- monoclinic TiVPd2Si2 [P21/m]: r²SCAN conventional cell volume (Z = 2) 173.2 Å³, volume per atom 14.43 Å³
- trigonal Hg3SSeTe [P3m1]: GGA-PBE conventional cell volume 188.8 Å³, number of formula units Z 1, volume per atom 31.47 Å³
- trigonal vanadium(II) iodide [P-3m1]: PET-OMat-S+D3(BJ) (machine-learned potential) conventional cell volume (3 atoms) 91.78 Å³
- monoclinic K24Mo11O45 [Pm]: r²SCAN conventional cell volume (Z = 1) 1515 Å³
- Gd2S3-type yttrium sesquioxide [Pnma]: HSE conventional cell volume 254.3 Å³, number of formula units Z 4
- trigonal Ga2AlAs2Sb [P3m1]: GAM conventional cell volume (Z = 2) 321.7 Å³
- tetragonal LiAgF2 [I41/amd]: DFT-LDA conventional cell volume (Z = 4) 179.7 Å³, volume per atom 11.23 Å³
- rhombohedral trihafnium tetranitride [R-3m]: GGA-PBE conventional cell volume (hexagonal axes, Z = 3) 255.8 Å³
- cubic Na6O(PO4)I [F-43m]: r²SCAN conventional cell volume 847.6 Å³, number of formula units Z 4
- Cr23C6-type Fe23B6: r²SCAN conventional cell volume (Z = 4) 1204 Å³, volume per atom 10.38 Å³
- In3AlN4 [Cm]: HSE conventional cell volume (16 atoms) 225.1 Å³
- orthorhombic Na2AuP [Cmcm]: HSEsol conventional cell volume 337.3 Å³, number of formula units Z 4
- La5Bi2O12 [C2/m]: r²SCAN conventional cell volume (38 atoms) 633.5 Å³, volume per atom 16.67 Å³
- tetragonal IrPtCoAl3 [P4mm]: PET-OMat-S (machine-learned potential) conventional cell volume 80.33 Å³, number of formula units Z 1
- hexagonal Y3CuAl3Sn2 [P-62m]: MACE-MPA-0 (machine-learned potential) conventional cell volume (Z = 1) 199.0 Å³
- HfWSe5 [I4mm]: GGA-PBE conventional cell volume 569.3 Å³, number of formula units Z 2, volume per atom 40.67 Å³